DFT results

formula	symmetry	case	functional	total (electronic + ionic) dielectric constant passed to AMSET	effective polar optical phonon energy [meV]
Mg2SeS	P-4m2, No. 115	-	phonons at Γ and the response to a field (r2SCAN+rVV10)	6.4	48
Sb2Se3 (antimony(III) selenide)	Pnma, No. 62	-	phonons at Γ and the response to a field (r2SCAN+rVV10)	72.2	18
SbAsTe3	C2/m	temperature: 900, bands: hse06, carriers: holes, doping: 19	phonons at Γ and the response to a field (r2SCAN+rVV10)	99.6	15
Pb2SeS	R-3m	temperature: 600, bands: hse06, carriers: holes, doping: 19	phonons at Γ and the response to a field (r2SCAN+rVV10)	206.3	23